With DFT (r2SCAN), we obtain for a neutral N-site vacancy in SrHfN2 in P4/nmm, tetragonal (at the N-rich extreme) a defect formation enthalpy ΔH_f of 3.91 eV.
Calculations on a neutral Sc-site vacancy in ScHf3C2S2 in P3m1, trigonal (at the Sc-rich extreme) with DFT (r2SCAN) yield a defect formation enthalpy ΔH_f of 4.43 eV.
With r2SCAN+rVV10, we obtain for a neutral Ru-on-Al antisite (8-fold site) in Ru2CoAl3 in P4/nmm, tetragonal (24-atom supercell, referenced to the pure elements) a defect formation enthalpy ΔH_f of 2.05 eV.
With SevenNet-l3i5 (machine-learned potential), we obtain for a neutral Ti-site vacancy (next to 4 C and 2 O) in Ti8C5O3 in R-3m, rhombohedral (32-atom supercell, referenced to the pure elements) a defect formation enthalpy ΔH_f of 3.92 eV.
With DFT-PBEsol, we obtain for a neutral Ba interstitial in Ba2Pt6AlP in R-3m (30-atom cell, from the pure elements) a defect formation enthalpy ΔH_f of 2.28 eV.
Calculations on a neutral Ca-site vacancy in CaCo2SiGe in I4mm, tetragonal (25-atom supercell, referenced to the pure elements) with DFT (r2SCAN) yield a defect formation enthalpy ΔH_f of 3.54 eV.
Calculations on a neutral Ge-site vacancy (4-fold site) in Ca2Cu4PtGe3 in P-4m2, tetragonal (30-atom supercell, referenced to the pure elements) with DFT (r2SCAN) (remark: doubtful) yield a defect formation enthalpy ΔH_f of 1.58 eV.
Calculations on a neutral B-site vacancy in Ca2B6O11 in P21/c, monoclinic (4e (0.29, 0.06, 0.96), B-rich environment) with DFT (r2SCAN) yield a defect formation enthalpy ΔH_f of 9.18 eV.
With HSE06+D3(BJ), we obtain for a neutral Sn vacancy (next to 2 S and 4 Se) in Sn4S3Se3Te2 in Pm (24-atom cell, from the pure elements) (remark: doubtful: it includes the strain energy of another functional's geometry) a defect formation enthalpy ΔH_f of 3.81 eV.
Calculations on a neutral Ag-on-In antisite in MnAgIn2Se4 in I-42m, tetragonal (32-atom supercell, referenced to the pure elements) with MS-PBEl (remark: doubtful: it includes the strain energy of another functional's geometry) yield a defect formation enthalpy ΔH_f of -0.55 eV.
With DFT-PBEsol, we obtain for the neutral Sc self-interstitial in ScPt2Sn in P63/mmc, hexagonal (32-atom supercell, referenced to the pure elements) (remark: doubtful) a defect formation enthalpy ΔH_f of -0.35 eV.
With DFT (r2SCAN), we obtain for a neutral Sc vacancy in AlB2-type ScB2 in P6/mmm (Sc-rich) a defect formation enthalpy ΔH_f of 5.21 eV.
With DFT (r2SCAN), we obtain for a neutral H-site vacancy in NdHO in P4/nmm, tetragonal (at the H-rich extreme) a defect formation enthalpy ΔH_f of 1.26 eV.
Calculations on a neutral Ir vacancy (site 1 of 2) in Ti3Nb3Ir2 in Pmm2 (32-atom cell, from the pure elements) with PET-OMAD-S (machine-learned potential) yield a defect formation enthalpy ΔH_f of 4.54 eV.
Calculations on a neutral Zn-site vacancy (site 2 of 3) in MgCd2Zn3Te6 in Pmm2, orthorhombic (24-atom supercell, referenced to the pure elements) with hybrid DFT (HSE06) (remark: doubtful: it includes the strain energy of another functional's geometry) yield a defect formation enthalpy ΔH_f of 3.33 eV.
Calculations on a neutral Ca vacancy in petedunnite (CaZnSi2O6) in C2/c (Ca-rich) with DFT (r2SCAN) yield a defect formation enthalpy ΔH_f of 10.45 eV.
With DFT-PBEsol, we obtain for a neutral O vacancy (next to 1 Fe) in LiSr4Fe3O12 in Im-3m (40-atom cell, from the pure elements) a defect formation enthalpy ΔH_f of 0.13 eV.
With DFT (r2SCAN), we obtain for a neutral Nb-site vacancy in NbRh in P4/mmm, tetragonal (at the Nb-rich extreme) a defect formation enthalpy ΔH_f of 2.10 eV.
Calculations on a neutral Al-site vacancy in BaMgZn2Al2 in P-3m1, trigonal (24-atom supercell, referenced to the pure elements) with AM05 (remark: doubtful: it includes the strain energy of another functional's geometry) yield a defect formation enthalpy ΔH_f of 0.78 eV.
With MACE-MPA-0 (machine-learned potential), we obtain for the neutral Ge self-interstitial in CoNi6Ge4 in P3m1, trigonal (33-atom supercell, referenced to the pure elements) a defect formation enthalpy ΔH_f of 0.01 eV.
Calculations on a neutral Zr vacancy in ZrNb3Ga2C2 in P3m1 (Zr-rich) with DFT (r2SCAN) yield a defect formation enthalpy ΔH_f of 4.22 eV.
Calculations on a neutral Rh-site vacancy (site 2 of 3) in La2HfRh4Ge3 in P-4m2, tetragonal (30-atom supercell, referenced to the pure elements) with hybrid DFT (HSE06) (remark: doubtful: it includes the strain energy of another functional's geometry) yield a defect formation enthalpy ΔH_f of 2.72 eV.
With MS-PBEl, we obtain for a neutral Sc-on-In antisite in Sc4In2O in I4/mmm, tetragonal (35-atom supercell, referenced to the pure elements) (remark: doubtful: it includes the strain energy of another functional's geometry) a defect formation enthalpy ΔH_f of 2.92 eV.
Calculations on a neutral Nb-on-Zn antisite in NbPd6Zn in P4/mmm, tetragonal (32-atom supercell, referenced to the pure elements) with AM05 (remark: doubtful: it includes the strain energy of another functional's geometry) yield a defect formation enthalpy ΔH_f of -0.31 eV.